First-principles data

Ba8IrPdPt2 (Cmmm); r2SCAN; unscreened plasma energy of free electrons 1.89 eV; least unscreened plasma energy over polarisations 1.83 eV; lowest plasmon 6.95 eV; plasmonic quality −ε1/ε2 at 633 nm 0.31; sunlight absorbed by an opaque piece 56 %; daylight through a 10 nm film 51 %
silicon aluminum titanium zirconium oxide glass (Si0.65Al0.18Ti0.11Zr0.06O1.91); r2SCAN+rVV10 (remark: a learned potential made the glass); density 2.64 g/cm³
CoRh3Ru4 (Pm), +1.6% equibiaxial strain in (001), other strain components zero; r2SCAN; density of states within about 0.2 eV of the Fermi level 1.013 states/eV per atom; spin polarisation near the Fermi level 6.24 %; largest spin moment on one atom 2.035 μB
KPZn (P-6m2), at the lattice parameters of RbZnP; HSE06; mean distance to the nearest neighbour 2.787 Å; mean distance from the K site to its 12 nearest neighbours 3.616 Å
Li2Ni3F8 (C2/m); r2SCAN+U; magnetisation 0.48 T
AlMoNi (P-6m2); HSE06 (remark: doubtful); elastic constant C44 87.73 GPa; Poisson's ratio (Hill average) 0.277; longitudinal speed of sound in a polycrystal 6.125 km/s; transverse speed of sound in a polycrystal 3.399 km/s; elastic Debye temperature 472.4 K
LaCo2Zn5, (010) film, about 7 Å thick (on the ordered crystal's own axes), with Cd for the outermost Zn; WC; work function 3.59 eV
Ba2N2Zn (I4/mmm); r2SCAN+SOC (remark: The undoped crystal's own electrons and holes change the coefficient by 10 μV/K or more up to 10¹⁸ per cm³ at 600 K and up to 10¹⁹ at 900 K, and the second set's often at heavier doping and lower temperature too. Those values, of which some even have their sign reversed, hang on the gap, and on giving electrons and holes the same relaxation time. r2SCAN usually makes a gap too narrow. HSE06 gives these bands a gap of 1.21 eV); undoped conductivity over relaxation time (600 K) 0.014 ×10¹⁸ per Ω m s; undoped conductivity over relaxation time (900 K) 0.25 ×10¹⁸ per Ω m s